DFT results

rhombohedral CdSiCl6 (R-3) / mBEEF / volume: 23.2 Å³/atom
Ni4Zn5Ga (C2/m) / r2SCAN meta-GGA / reflectance (450 nm): 42 % / reflectance (550 nm): 56 % / reflectance (633 nm): 64 % / reflectance (650 nm): 65 %
monoclinic Mn3(PO4)2 (P21/c) / r2SCAN+U (remark: without LO-TO splitting) / highest zone-center phonon frequency: 1121 cm-1
SiO2 glass, Os substituting for Si, site-averaged / HSE06 hybrid DFT (remark: this method failed its lab check; a learned potential made the glass; HSE06 spreads holes too much in silica) / effective correlation energy U (charge +1): 2.12 eV / effective correlation energy U (charge 0): 1.77 eV / effective correlation energy U (charge -1): 2.58 eV
zinc-blende Ge0.5Si0.5, Ru substituting for Ge / r2SCAN with HSE06 band edges (remark: further charges may be stable) / transition level above valence band (0/-1): 0.83 eV / transition level below conduction band (0/-1): 0.27 eV
rhombohedral titanium tantalum carbide Ti2Ta2C3 (R-3m), spin-orbit: if heavy / the bands' velocities (r2SCAN, with PBEsol's spin-orbit correction) / plasma energy in r2SCAN, with any correction for spin-orbit coupling: 3.55 eV
tetragonal Zr8Rh2FeNi intermetallic (P4212) / r2SCAN meta-GGA / density of states within about 0.4 eV of the Fermi level: 1.117 states/eV per atom
trigonal MnInAsO6 (P312) / r2SCAN+U / largest atomic moment: 2.56 μB / magnetisation: 0.00 T / lead of parallel spins over the best other order: -2 meV per magnetic atom
BaMoO4 (P21/m) / r2SCAN meta-GGA / field gradient Vzz (Ba): -10.4 ×10²¹ V/m² / field gradient's asymmetry (Ba): 0.47 / quadrupole coupling size (Ba): 59.5 MHz / highest NQR line (Ba): 30.8 MHz / field gradient Vzz (Mo): -10.9 ×10²¹ V/m² / field gradient's asymmetry (Mo): 0.13
tetragonal strontium nickel copper nitride Sr2NiCuN (P4/mmm) / r2SCAN meta-GGA / volume: 20.3 Å³/atom
monoclinic strontium tin vanadium oxide Sr2SnVO6 (111) surface (P21/c), outermost layer O (out of 4 O), subsurface 3 O (out of 4 O) and O, from the bulk band edges / r2SCAN+U / surface electron affinity: 4.11 eV
NiGeSe3 (C2/m) / r2SCAN+rVV10 / mean electron effective mass: 0.56 m_e